TlBiTeS (space group R3m), temperature: 300 | Boltzmann equation in PET-MAD, on a structure that the potential relaxed and DFT didn't | relative weight of the Wigner coherence term in κ_lat at 300 K (BTE with an ML interatomic potential) 16.12 % | τ_4ph⁻¹/τ_tot⁻¹ for heat-carrying phonons at T = 300 K (machine-learned potential, Boltzmann equation) 17.1 % | MLIP-BTE mean free path Λ_50 at 50% thermal conductivity accumulation at 300 K 6.5 nm | 300 K lattice thermal conductivity (LTC) along a from the Peierls–Boltzmann equation using a machine-learned potential 0.94 W m-1 K-1 | lattice thermal conductivity along the b axis at 300 K from the Boltzmann transport equation with a machine-learning potential 0.94 W m-1 K-1 | lattice thermal conductivity κ_L in the c direction at 300 K from the phonon BTE with a machine learning interatomic potential 0.57 W m-1 K-1